Computed values

r²SCAN+rVV10 gives tetragonal ThOSe (thorium oxyselenide) [P4/nmm, tetragonal] a density of 9.48 g/cm³, an energy above competing phases of -61 meV/atom and a cohesive energy of 7.20 eV/atom. Experimentally, ThOSe (P4/nmm) has a density of 9.49 g/cm³ (PbFCl type, X-ray density, X-ray diffraction). DFT (PBE) predicts that LuRh3B [Pm-3m] has a density of states within about 0.2 eV of the Fermi level of 0.704 states/eV per atom. VASP (PBEsol with hybrid band edges) gives GaSe:Mg ([Mg] = 10^16.5 cm⁻³, growth temperature 900 °C, anion share 0) a log10 of the compensating charge per cm³ of 17.56. DFT (PBE) gives Zn2STe [P-4m2] a mean electron mass of 0.13 m_e. HSEsol predicts that the (100) surface of TiWO5 [Pmn21] (5.7 Å film) has a surface ionization energy of 8.20 eV. DFT (PBE) gives orthorhombic CoTa₃ [Pnma, orthorhombic] a density of 15.00 g/cm³, an energy above competing phases of 152 meV/atom, a cohesive energy of 7.40 eV/atom and a states at Fermi level of 0.77 per eV per atom. r2SCAN meta-GGA predicts that tetragonal TaAs₂ (tantalum diarsenide) [I4/mmm, tetragonal] has a resistivity from phonons at 300 K (in the basal plane) of 16.93 μΩ cm, a resistivity from phonons at 300 K (along c) of 17.10 μΩ cm, an electron-phonon coupling constant λ of 0.967 and an electrons' mean free path at 300 K of 5.204 nm. r2SCAN meta-GGA gives tetragonal YOCl [P4/nmm] a density of 4.59 g/cm³, an energy above competing phases of 17 meV/atom and a cohesive energy of 6.18 eV/atom. DFT (PBE) gives MoMn2B4 [Immm] an energy of formation of -0.46 eV/atom. r²SCAN+rVV10 gives tetragonal In₂LiNa [P4/mmm, tetragonal] a density of 4.69 g/cm³, an energy above competing phases of 105 meV/atom, a cohesive energy of 2.21 eV/atom and a states at Fermi level of 0.41 per eV per atom. r²SCANh predicts that orthorhombic HfO₆Pb₂Ti [Pmm2, orthorhombic] (ε_biax = -1.6% in the (001) plane) (remark: doubtful: the step to a band edge, which was taken from another method's bands, may not hold here) has a calculated band gap of 3.51 eV. DFT (PBEsol) predicts that hexagonal Al₃B₈Nb [P6/mmm, hexagonal] has a volume of 8.6 Å³/atom. DFT (PBEsol) gives trigonal Co₂O₂SeTeZn₂ [P3m1, trigonal] (periodic 1/1 multilayer) a spin polarisation near the Fermi level of -78.60 % and a largest spin moment on one atom of 2.291 μB. r2SCAN meta-GGA predicts that tetragonal Be₂S₄Sn [I4̄, tetragonal] has a hole mass in the heaviest direction of 1.02 mₑ, a holes' distance to the next band at their edge of 0.00 eV, a least vertical distance from the electrons' band to the next, near its edge of 0.87 eV, a holes' least distance to the next band, among the states near their edge of 0.00 eV, a distance from the electrons' edge to the other spin's of 0.00 eV and a distance from the holes' edge to the other spin's of 0.00 eV. r²SCAN+rVV10 predicts that monoclinic Cs₂NaNiO₄ [P2₁/m, monoclinic] has a calculated band gap of 0.84 eV. r²SCAN+D4 gives TeSe2 [C2/m] a net moment of 0.00 μB/atom. r2SCAN meta-GGA predicts that LiAlS2 [I-42d] has a density of 2.06 g/cm³, an energy above competing phases of -87 meV/atom and a cohesive energy of 4.24 eV/atom. r2SCAN meta-GGA predicts that Li2Ge2O5 [P4/nmm] has an energy of formation of -1.98 eV/atom. r2SCAN meta-GGA gives trigonal As₂CuLuZn [P3m1, trigonal] an energy of formation of -0.75 eV/atom. r2SCAN meta-GGA predicts that hexagonal Cu₂Li₂Te₃Zn [P6₃mc, hexagonal] has a bulk modulus of 53 GPa. r²SCAN+D4 predicts that hexagonal TiS₂ (titanium(IV) sulfide) [P6₃mc, hexagonal] has a calculated band gap of 0.26 eV. When TiS2 (C6, P-3m1) is measured, the optical gap is 0.7 eV (298 K, Ti1+xS2, x near 0). a learned potential, on a structure that the potential relaxed and DFT didn't gives monoclinic BaGaLiN₂ [P2₁/c, monoclinic] a volume by a learned potential, on a structure that it relaxed and DFT didn't of 14.55 Å³ per atom, a formation energy by a learned potential, on a structure that it relaxed and DFT didn't of -0.640 eV per atom and an energy above rivals by a learned potential, on a structure that it relaxed and DFT didn't of 43 meV per atom. VASP (PBEsol with hybrid band edges) predicts that 4H-SiC:Al ([Al] = 10^18.5 cm⁻³, growth temperature 1900 °C, anion share 0.8) has a log10 of the holes per cm³ of 16.24, a log10 of the compensating charge per cm³ of 14.66, a log10 of the solubility per cm³ of 19.93 and a supersaturation of -1.07 eV. PBEsol+D3(BJ) gives zinc-blende beryllium selenide [F4̄3m, cubic] (remark: doubtful: the pseudopotential, basis or grid may have caused an error) a calculated band gap of 3.70 eV. In experiments on BeSe (F-43m), the band gap is 4.2 eV.